When ZnIn2Te3S (space group P1, No. 1) is calculated with r2SCAN and r2SCAN+rVV10 (remark: signs depend on the cell's orientation), the 22 component of the linear electro-optic tensor r is -0.75 pm/V, the 32 component of the linear electro-optic tensor r is -0.70 pm/V, the 33 component of the linear electro-optic tensor r is 0.60 pm/V, the 23 component of the linear electro-optic tensor r is 0.60 pm/V, the 11 component of the linear electro-optic tensor r is 0.54 pm/V and the 51 component of the linear electro-optic tensor r is 0.50 pm/V.